{"formula": "Ba2BiSbO6", "sg": "C2/m", "case": "electrons", "xc": "HSE06 + SOC", "Seebeck coefficient at room temperature and a carrier concentration of 1e+18 cm⁻³ [μV K⁻¹]": -438, "Seebeck coefficient at room temperature and a carrier concentration of 1e+19 cm⁻³ [μV K⁻¹]": -249, "Seebeck coefficient at room temperature and a carrier concentration of 1e+20 cm⁻³ [μV K⁻¹]": -112, "Seebeck coefficient at room temperature and a carrier concentration of 1e+21 cm⁻³ [μV K⁻¹]": -40}
{"formula": "Y4CuGe8", "sg": "Pmm2", "xc": "DFT (r2SCAN)", "elastic stiffness C11 [GPa]": 168, "elastic stiffness C12 [GPa]": 49.6, "elastic stiffness C13 [GPa]": 55.6, "elastic stiffness C22 [GPa]": 144, "elastic stiffness C23 [GPa]": 56.1, "elastic stiffness C33 [GPa]": 117}
{"formula": "TaCrIr2", "sg": "I4/mmm", "xc": "DFT (r2SCAN)", "average QTAIM charge of Ta [e]": 1.56, "average QTAIM charge of Cr [e]": 0.92, "average QTAIM charge of Ir [e]": -1.24}
{"formula": "cubic C (110)/cubic La2Hf2O7 (110) interface", "xc": "r2SCAN+rVV10", "shortest nearest-neighbor distance across the interface [Å]": 1.38}
{"formula": "In3SbSe2", "sg": "I4/mmm", "xc": "r2SCAN+rVV10", "unscreened Drude plasma frequency ħω_p [eV]": 5.53, "minimum Drude plasma frequency over polarization directions [eV]": 4.51, "lowest bulk plasmon energy [eV]": 14.36, "fraction of incident sunlight absorbed by an opaque specimen [%]": 45, "luminous transmittance T_lum for a 10 nm thin film [%]": 28, "width of the hyperbolic frequency range [eV]": 0.00}
{"formula": "Mg12Ga6Al", "sg": "R-3", "xc": "DFT (r2SCAN)", "imaginary dielectric function ε_2 (interband only) at 0.5 eV": 214, "imaginary dielectric function ε_2 (interband only) at 0.75 eV": 117, "imaginary dielectric function ε_2 (interband only) at 1 eV": 86, "imaginary dielectric function ε_2 (interband only) at 1.25 eV": 60, "imaginary dielectric function ε_2 (interband only) at 1.5 eV": 45, "imaginary dielectric function ε_2 (interband only) at 2 eV": 21}
{"formula": "ScInGaN3", "sg": "P3m1", "xc": "DFT (PBEsol)", "static dielectric constant": 46.9}
{"formula": "Sc2Ni2In", "sg": "P4/mbm", "case": "neutral missing Sc atom, Sc-rich", "xc": "DFT (r2SCAN)", "remark": "ends as Ni on Sc's site beside a vacancy of Ni", "energy of formation [eV]": 2.81}